First-principles data

We ran SevenNet-0 (machine-learned potential) on V3Co in Pm-3n and found that its unit-cell volume (Z = 2) is 100.2 Å³.
When hexagonal BaPt2O5 in P-6m2 is calculated with DFT (r2SCAN), the unit cell volume (Z = 8) is 912.0 Å³.
When α-plumbous oxide in P4/nmm is calculated with DFT-LDA, the cell volume V is 75.19 Å³ and the number of atoms in the cell is 4.
When rhombohedral Mg2FeRuO6 in R32 is calculated with r²SCAN+U, the unit cell volume (hexagonal axes) is 623.4 Å³, the number of formula units Z is 6 and the volume per atom is 10.39 Å³.
When trigonal NaGdMg2Mo6O16 in P3m1 is calculated with r²SCAN+U, the unit-cell volume is 305.0 Å³ and the number of atoms in the cell is 26.
When orthorhombic Ga(HF2)F2 in Immm is calculated with r²SCAN+rVV10, the unit cell volume (Z = 2) is 136.4 Å³.
We ran DFT (r2SCAN) on Pd5AuIn2 in I4/mmm and found that its volume of the unit cell is 261.1 Å³ and its number of atoms in the cell is 16.
We ran DFT (PBEsol) on orthorhombic Au4AgGa in Cmmm and found that its volume of the unit cell (12 atoms) is 200.5 Å³ and its volume per atom is 16.71 Å³.
When rhombohedral LaYAl2O6 in R32 is calculated with DFT (PBE), the unit cell volume (hexagonal axes, 30 atoms) is 323.8 Å³ and the volume per atom is 10.79 Å³.
We ran AM05 on tetragonal HfNi2Si2 in I4/mmm and found that its volume of the unit cell is 131.7 Å³ and its number of formula units Z is 2.
We ran PET-MAD-S 1.6 (machine-learned potential) on tetragonal ZnAt2 in I-42d and found that its cell volume (Z = 4) is 474.9 Å³.
We ran r²SCAN+rVV10 on hexagonal barium titanium selenide in P6_3/mmc and found that its unit-cell volume (Z = 2) is 257.0 Å³.